DFT results

## NiSeO2 (space group Pm, no. 6)
r²SCAN+U results
d ln μ/d ln V of the magnetic moment μ: 0.24
B: 46.4 GPa

## V3P2 (space group P4/m)
r²SCAN results
d ln μ/d ln V of the magnetic moment μ: 6.34
B: 156 GPa

## Ti5TaFe6 (space group Cmmm, no. 65)
r²SCAN results
d ln μ/d ln V of the magnetic moment μ: 8.59
B: 140 GPa

## Dy3Ni13B2 (space group P6/mmm, no. 191)
r²SCAN results
remark: 4f moments left out
d ln μ/d ln V of the magnetic moment μ: 1.86
B: 172 GPa

## Fe2Pd6Ag (space group C2/m, no. 12)
r²SCAN results
d ln μ/d ln V of the magnetic moment μ: 0.13
B: 166 GPa

## Mo2FePt (space group P4/mmm, no. 123)
r²SCAN results
d ln μ/d ln V of the magnetic moment μ: 2.85
B: 239 GPa

## Sm4Mg3Co2 (space group P2/m)
r²SCAN results
remark: 4f moments left out
d ln μ/d ln V of the magnetic moment μ: 1.11
B: 42.8 GPa

## Ba4Mg3In2 (space group C2/m, no. 12)
r²SCAN results
d ln μ/d ln V of the magnetic moment μ: 0.82
B: 16.3 GPa

## MgNb3Co8 (space group P3m1, no. 156)
r²SCAN results
d ln μ/d ln V of the magnetic moment μ: 1.12
B: 180 GPa

## Ti2VGa (space group Ama2)
r²SCAN results
d ln μ/d ln V of the magnetic moment μ: 2.04
B: 121 GPa

## Sc4CoPd3 (space group P4/mmm)
r²SCAN results
d ln μ/d ln V of the magnetic moment μ: 1.35
B: 115 GPa

## Ti2TaZn3 (space group P4/mmm, no. 123)
r²SCAN results
d ln μ/d ln V of the magnetic moment μ: 0.95
B: 132 GPa

## Y2MnAl3 (space group R-3m)
r²SCAN results
d ln μ/d ln V of the magnetic moment μ: 0.65
B: 78.5 GPa

## Sr2CaAlSi2 (space group Ibam, no. 72)
r²SCAN results
d ln μ/d ln V of the magnetic moment μ: 0.90
B: 34.8 GPa

## Ba3Sr7In4 (space group C2/m, no. 12)
r²SCAN results
d ln μ/d ln V of the magnetic moment μ: 2.70
B: 13.8 GPa

## Y5AgIn4 (space group P4/mmm, no. 123)
r²SCAN results
d ln μ/d ln V of the magnetic moment μ: -0.83
B: 62.6 GPa

## Ba3MgO (space group Pm-3m)
r²SCAN+rVV10 results
d ln μ/d ln V of the magnetic moment μ: 0.58

## Ti3ZnAl (space group Cmcm, no. 63)
r²SCAN results
d ln μ/d ln V of the magnetic moment μ: 1.10
B: 112 GPa

## Sc12In3Al (space group P4/mmm)
r²SCAN results
d ln μ/d ln V of the magnetic moment μ: 0.21
B: 65.7 GPa

## EuPtCd (space group Pnma)
r²SCAN results
d ln μ/d ln V of the magnetic moment μ: 0.04
B: 76.0 GPa

## CoRh6Pt (space group C2/m)
r²SCAN results
d ln μ/d ln V of the magnetic moment μ: 2.00
B: 259 GPa

## FeSn(BO3)2 (space group P-1)
r²SCAN+U results
d ln μ/d ln V of the magnetic moment μ: 0.02
B: 156 GPa

## Ni2Rh3Ir2 (space group P-1)
r²SCAN results
d ln μ/d ln V of the magnetic moment μ: 11.1
B: 267 GPa

## CrNbSe4S (space group P2_1/m, no. 11)
r²SCAN+rVV10 results
d ln μ/d ln V of the magnetic moment μ: 0.15
B: 37.4 GPa

## DyNi4Au (space group F-43m, no. 216)
r²SCAN results
remark: 4f moments left out
d ln μ/d ln V of the magnetic moment μ: 1.85
B: 162 GPa

## La6Sn2Ge (space group Amm2)
r²SCAN results
d ln μ/d ln V of the magnetic moment μ: 2.37
B: 48.9 GPa

## Sc3CoPd2 (space group P4/mmm, no. 123)
r²SCAN results
d ln μ/d ln V of the magnetic moment μ: 1.33
B: 113 GPa

## CrMnAlB2 (space group Amm2)
r²SCAN results
d ln μ/d ln V of the magnetic moment μ: 3.48
B: 173 GPa

## Nb2V3Fe (space group R-3m, no. 166)
r²SCAN results
d ln μ/d ln V of the magnetic moment μ: 4.01
B: 192 GPa

## GdNiC2 (space group Amm2, no. 38)
r²SCAN results
d ln μ/d ln V of the magnetic moment μ: 0.05
B: 153 GPa

## Nb2Co12P7 (space group P-6)
r²SCAN results
d ln μ/d ln V of the magnetic moment μ: 1.28
B: 241 GPa

## ZrCr5P3 (space group P2_1/m, no. 11)
r²SCAN results
d ln μ/d ln V of the magnetic moment μ: 2.72
B: 136 GPa